DFT results

1. WMo2S2Te4 [P3m1]: rMGGAC computed VBM–CBM gap 0.00 eV
2. CaMgPtIn [Amm2]: DFT-r2SCAN computed VBM–CBM gap 0.00 eV